Tl3InF4 (Pmn21) by r2SCAN+rVV10 -> volume of the conventional unit cell (Z = 2) 321.4 Å³, volume per atom 20.09 Å³
HfSi5C6 (No. 6) by GFN1-xTB (tight binding) -> volume of the conventional unit cell (12 atoms) 144.2 Å³